First-principles data

| compound | system | method | remark | zero-phonon line for electron capture in charge state -2 [eV] | Franck–Condon shift for electron capture at charge -2 [eV] | average phonon energy for electron capture in charge state -2 [meV] | lower bound on the Huang–Rhys factor S for electron capture in charge state -2 | classical barrier for electron capture by multiphonon emission at a center of charge -2 [eV] | PL peak position for radiative electron capture by the -2 charge state [eV] |
|---|---|---|---|---|---|---|---|---|---|
| trirutile-type magnesium tantalate | Mg(Ta) center | r²SCAN with HSE06 band edges | further charges may be stable | 3.45 | 1.79 | 53 | 33.7 | 0.39 | 1.66 |